La$_2$NiB$_{10}$ (lanthanum nickel boride) in Pbam, no. 55 / r²SCAN / volume 10.4 Å³ per atom
LiAgCu$_4$Ga$_2$S$_8$ in Amm2, no. 38, pressurized to 15 GPa / PBEsol+DMFT / largest lasting moment of a d shell in the paramagnet 0.034 μB / largest instantaneous moment of a d shell 0.485 μB / mass enhancement of the quasiparticles 1.019
Sc$_2$FeZn$_6$ intermetallic in C2/m, no. 12 / r²SCAN / shear modulus 27.9 GPa / Young's modulus 76.0 GPa / Poisson ratio 0.36 / density 6.26 g/cm³ / hydrostatic bulk modulus 93.2 GPa / universal anisotropy index 3.3
CsTl2UCl6 in No. 146 / r2SCAN+U / field gradient Vzz (Cs) 3.92 ×10²¹ V/m² / field gradient's asymmetry (Cs) 0.00 / quadrupole coupling size (Cs) 0.325 MHz / highest NQR line (Cs) 0.070 MHz
K$_2$Be$_3$SiAs$_4$ in C222, no. 21 / r²SCAN / field gradient Vzz (As) 12.0 ×10²¹ V/m² / field gradient's asymmetry (As) 0.13 / quadrupole coupling size (As) 90.1 MHz / highest NQR line (As) 45.2 MHz
Y$_2$MgIr$_4$Ge$_3$ (yttrium magnesium iridium germanide) in P-4m2, no. 115 / r²SCAN / bulk modulus 158 GPa
Fe$_3$N (triiron nitride) in C222$_1$, no. 20 / r²SCAN / formation energy -0.02 eV per atom
Ti$_2$O(PO$_4$)$_2$ in P-1, no. 2, fluorine dopant on an oxygen site, Wyckoff 2i, at 0.25 1.0 0.11 in direct coordinates / DD-RSH-CAM (remark: further charges may be stable) / transition level above valence band (+1/0) 4.49 eV
ZrCoPdIn intermetallic in F-43m, no. 216 / r²SCAN / colour CIELAB (L*) 74 / colour CIELAB (a*) -1 / colour CIELAB (b*) 3 / colour CIELAB (C*) 3
CaZnPb in P63/mmc / HSE06 / calculated band gap with spin-orbit coupling 0.00 eV
C$_5$H$_6$LiN$_3$O$_3$ in P2$_1$/c, no. 14 / r2SCAN+rVV10 / vibrational free energy (50 K) 191 meV/atom / vibrational free energy (100 K) 190 meV/atom / vibrational free energy (200 K) 185 meV/atom / vibrational free energy (298 K) 176 meV/atom / vibrational free energy (600 K) 127 meV/atom / vibrational free energy (1000 K) 22 meV/atom
CuI$_2$Br$_4$ in P1, no. 1 / r2SCAN+rVV10 shifted to the HSE06 gap / refractive index at long wavelengths 3.82 / electronic permittivity 14.6 / birefringence at long wavelengths 3.361 / birefringence at 589 nm 4.973 / onset of direct absorption at 1 per μm 1.11 eV
Tl$_2$PbThS$_4$ (thallium lead thorium sulfide) in P2/m, no. 10 / r2SCAN+rVV10 / distance to the next valence band 0.93 eV
Pd$_7$Bi$_2$ intermetallic in P4$_2$/mnm, no. 136 / r²SCAN / plasma frequency 3.49 eV / rms Fermi velocity 4.10 ×10⁵ m/s / resistivity times mean free path 18.5 ×10⁻¹⁶ Ω m² / lowest plasma frequency 3.42 eV / highest plasma frequency 3.53 eV / resistivity times mean free path along best axis 17.7 ×10⁻¹⁶ Ω m²
AgC$_5$O$_3$NH$_4$S in C2, no. 5, p-type transport / r2SCAN+SOC (remark: The holes are so heavy that they may hop rather than move in bands, which the calculation assumes) / highest power factor over relaxation time (300 K) 6.7 ×10¹⁰ W/(m K² s) / highest power factor over relaxation time (600 K) 7.1 ×10¹⁰ W/(m K² s) / highest power factor over relaxation time (900 K) 6.4 ×10¹⁰ W/(m K² s)
FrCu2Cl6 in C2/m / r2SCAN+rVV10 shifted to the HSE06 gap / refractive index at long wavelengths 2.91 / electronic permittivity 8.46 / refractive index at 589 nm 1.99 / birefringence at long wavelengths 2.064 / birefringence at 589 nm 0.540 / onset of direct absorption at 1 per μm 0.66 eV
Ni9Sn in Cmmm, (110) surface / r²SCAN / surface energy 2.16 J/m²
CaAlF$_6$ (calcium aluminum fluoride) in Fm-3m, no. 225 / vdW-DF-cx / lowest optical phonon at the zone centre (negative if imaginary) -38.36 cm⁻¹
Ru2Ir3 in C2/c / r²SCAN / colour CIELAB (L*) 85 / colour CIELAB (a*) -2 / colour CIELAB (b*) -4 / colour CIELAB (C*) 5
amorphous Sb31Ge5Te41S23 / r²SCAN (remark: a learned potential made the glass) / static dielectric constant 35.177
Zr$_2$SbP in P6$_3$/mmc, no. 194, hafnium dopant on a zirconium site, 1 out of 16 / r2SCAN-L (remark: doubtful: it includes the strain energy of another functional's geometry) / substitution energy 0.37 eV
La$_9$In$_2$Al intermetallic in P4/mmm, no. 123 / r²SCAN / bulk modulus 36 GPa
Sn$_3$AsSe$_6$ in P2$_1$/m, no. 11 / r2SCAN+rVV10 / nearest neighbours (As–Se) 2.64 Å / nearest neighbours (Sn–Se) 2.72 Å
BaMgPt2Zn in I-4m2 / PBEsol / calculated band gap 0.00 eV